First-principles data

crystal  space group  system  theory  result  measured
rhombohedral Cl6EuKRb2  No. 166  -  r2SCAN+rVV10  electron mass (in the ab plane) 20 m_e; electron mass (along c) 16 m_e  -
wurtzite BrLi  -  P = 4.5 GPa  GGA-PBEsol  lattice constant a 3.943 Å; lattice constant c 6.238 Å; density 3.433 g/cm³; mean distance to the nearest neighbour 2.388 Å; shortest distance from Br to its first shell of neighbours 2.388 Å; longest distance from Br to its first shell of neighbours 2.398 Å  BrLi (Fm-3m) at ambient pressure: density = 3.464 g/cm³ (298 K, given as specific gravity)